Calculated properties

Q: What does r2SCAN meta-GGA give for Pd7Cu2 (C2/m, #12)?
A: The partial DOS of Pd 4d states at E_F per eV and Pd atom is 1.24 and the partial DOS of Cu 3d states at E_F per eV and Cu atom is 0.37.

Task: estimate the r2SCAN meta-GGA result for BaSrAgGe (F-43m, #216).
Answer: partial DOS of Ba 5d states at E_F per eV and Ba atom 0.47, partial DOS of Sr 4d states at E_F per eV and Sr atom 0.48, partial DOS of Ag 4d states at E_F per eV and Ag atom 0.048, partial DOS of Ge 4s states at E_F per eV and Ge atom 0.017 and partial DOS of Ge 4p states at E_F per eV and Ge atom 1.51

Task: estimate the r2SCAN+rVV10 result for Ba3Y3ScTe8 (R-3m).
Answer: partial DOS of Ba 5d states at E_F per eV and Ba atom 0.43, partial DOS of Y 4d states at E_F per eV and Y atom 0.74, partial DOS of Sc 3d states at E_F per eV and Sc atom 0.87, partial DOS of Te 5s states at E_F per eV and Te atom 0.002 and partial DOS of Te 5p states at E_F per eV and Te atom 0.046

Task: estimate the r2SCAN meta-GGA result for La4Co2Cu (Cmcm, #63).
Answer: partial DOS of La 5d states at E_F per eV and La atom 0.90, partial DOS of La 4f states at E_F per eV and La atom 0.089, partial DOS of Co 3d states at E_F per eV and Co atom 0.31 and partial DOS of Cu 3d states at E_F per eV and Cu atom 0.052

Q: What does r2SCAN meta-GGA give for AgAu4Zn4 (I4/m, #87)?
A: The partial DOS of Ag 4d states at E_F per eV and Ag atom is 0.041, the partial DOS of Au 5d states at E_F per eV and Au atom is 0.066 and the partial DOS of Zn 3d states at E_F per eV and Zn atom is 0.006.

Task: estimate the r2SCAN meta-GGA result for MgPd5Au6 (Cmmm, #65).
Answer: partial DOS of Pd 4d states at E_F per eV and Pd atom 0.41 and partial DOS of Au 5d states at E_F per eV and Au atom 0.11

Q: What does r2SCAN meta-GGA give for Ba3Al2Ge4 (C2/m, #12)?
A: The partial DOS of Ba 5d states at E_F per eV and Ba atom is 0.33, the partial DOS of Al 3p states at E_F per eV and Al atom is 0.12, the partial DOS of Ge 4s states at E_F per eV and Ge atom is 0.013 and the partial DOS of Ge 4p states at E_F per eV and Ge atom is 0.78.

Task: estimate the r2SCAN meta-GGA result for Pd8In2Bi (P4/mmm, #123).
Answer: partial DOS of Pd 4d states at E_F per eV and Pd atom 0.17, partial DOS of In 5s states at E_F per eV and In atom 0.11, partial DOS of In 5p states at E_F per eV and In atom 0.13, partial DOS of Bi 6s states at E_F per eV and Bi atom 0.027 and partial DOS of Bi 6p states at E_F per eV and Bi atom 0.33

Task: estimate the r2SCAN meta-GGA result for Ti4AlC2 (Cmcm, #63).
Answer: partial DOS of Ti 3d states at E_F per eV and Ti atom 0.68, partial DOS of Al 3p states at E_F per eV and Al atom 0.13 and partial DOS of C 2p states at E_F per eV and C atom 0.069

Q: What does r2SCAN meta-GGA give for LaGdNi4In2 (Pmm2, #25)?
A: The partial DOS of La 5d states at E_F per eV and La atom is 0.49, the partial DOS of La 4f states at E_F per eV and La atom is 0.059, the partial DOS of Gd 5d states at E_F per eV and Gd atom is 0.39, the partial DOS of Gd 4f states at E_F per eV and Gd atom is 0.028, the partial DOS of Ni 3d states at E_F per eV and Ni atom is 0.42 and the partial DOS of In 5s states at E_F per eV and In atom is 0.037.

Q: What does r2SCAN meta-GGA give for Ni3Sn2 (Pnma)?
A: The partial DOS of Ni 3d states at E_F per eV and Ni atom is 0.67, the partial DOS of Sn 5s states at E_F per eV and Sn atom is 0.048 and the partial DOS of Sn 5p states at E_F per eV and Sn atom is 0.34.

Q: What does r2SCAN meta-GGA give for Sr3Cu4Al4 (I-43m, #217)?
A: The partial DOS of Sr 4d states at E_F per eV and Sr atom is 1.57, the partial DOS of Cu 3d states at E_F per eV and Cu atom is 0.14 and the partial DOS of Al 3p states at E_F per eV and Al atom is 0.93.